Calculated properties

According to r2SCAN+rVV10, Ba₂Pd₄InBi₃ (space group P-4m2, No. 115) has a DOS(EF) of 0.56 per eV per atom.
At the r²SCAN level, PtCu₄Si (space group C2/m, No. 12) shows a density of states at the Fermi energy including spin-orbit interaction of 0.34 per eV per atom and a cohesive energy with SOC of 4.40 eV per atom.